According to GFN1-xTB (tight binding), Si4Ge5C (space group R3m) has a unit cell volume (hexagonal axes, Z = 3) of 637.9 Å³.
At the r2SCAN+rVV10 level, Hg2SnBr6 (space group C2/m, No. 12) shows a unit cell volume (18 atoms) of 575.5 Å³.
According to r2SCAN+U, BiFe4SbO9 (space group Pmc2_1, No. 26) has a unit cell volume (Z = 2) of 406.2 Å³.
At the r²SCAN level, Ni4Rh4Ga (space group I4/mmm, No. 139) shows a unit cell volume (Z = 2) of 223.4 Å³ and a volume per atom of 12.41 Å³.
According to DFT-LDA, BaSrTe2 (space group R3m) has a unit cell volume (hexagonal axes) of 453.4 Å³ and a number of formula units Z of 3.
At the vdW-DF-cx level, CuAu-ordered Ga2SbAs (space group P-4m2) shows a unit cell volume (4 atoms) of 105.8 Å³.
At the SevenNet-l3i5 (machine-learned potential) level, MoIr2 (space group Cmcm, No. 63) shows a unit cell volume of 179.5 Å³ and a number of atoms in the cell of 12.
According to rev-vdW-DF2, Hf2Sn3S6Se4 (space group P3m1, No. 156) has a unit cell volume of 357.6 Å³ and a number of formula units Z of 1.
According to r²SCAN, BaBiCuSe3 (space group Pnma) has a unit cell volume (Z = 4) of 648.7 Å³.
At the HSE06+D3 level, InGaTe2 (space group Pm, No. 6) shows a unit cell volume of 249.4 Å³ and a number of formula units Z of 2.
At the r²SCAN level, Am2CmN3 (space group P-3m1) shows a unit cell volume of 94.38 Å³, a number of atoms in the cell of 6 and a volume per atom of 15.73 Å³.
At the WC level, Ti3WCu2 (space group P4/mmm, No. 123) shows a unit cell volume of 87.51 Å³ and a number of formula units Z of 1.
At the PET-OMat-S (machine-learned potential) level, CrTi6C4Al (space group P-6m2) shows a unit cell volume (12 atoms) of 149.0 Å³.
At the GGA-PBEsol level, ordered TiSi0.5Ge1.5 (space group C222, No. 21) shows a unit cell volume of 361.6 Å³ and a number of atoms in the cell of 24.
According to r²SCAN, Li3Sm2DySe6 (space group C2/m, No. 12) has a unit cell volume of 572.4 Å³ and a number of formula units Z of 2.
At the rigid-ion Morse (force field) level, tetragonal perovskite BaTiO3 (remark: doubtful) shows a unit cell volume of 64.13 Å³ and a number of formula units Z of 1.
According to r²SCAN, B2 ScAg has a unit cell volume (Z = 1) of 39.84 Å³.
At the MACE-MPA-0 (machine-learned potential) level, ordered InAs0.25P0.25Sb0.5 (space group I-4, No. 82) shows a unit cell volume (16 atoms) of 507.6 Å³.
At the SCAN level, ZrNbRu2 (space group Fm-3m, No. 225) shows a unit cell volume (Z = 4) of 261.7 Å³ and a volume per atom of 16.36 Å³.
According to RPBE, Sc5Pb3 (space group P6_3/mcm, No. 193) has a unit cell volume (Z = 2) of 405.9 Å³ and a volume per atom of 25.37 Å³.
According to r²SCAN, geikielite (MgTiO3) (space group R-3) has a unit cell volume (hexagonal axes) of 306.0 Å³ and a number of atoms in the cell of 30.
According to PET-OMAD-S (machine-learned potential), AlGaAsSb (space group R3m) has a unit cell volume (hexagonal axes) of 311.1 Å³, a number of atoms in the cell of 12 and a volume per atom of 25.93 Å³.
According to PET-OMat-S (machine-learned potential), Co2AlGe2 (space group P-3m1) has a unit cell volume of 68.44 Å³ and a number of atoms in the cell of 5.
At the r2SCAN+rVV10 level, Lu(SeO3)F (space group P-1, No. 2) shows a unit cell volume of 179.5 Å³ and a number of atoms in the cell of 12.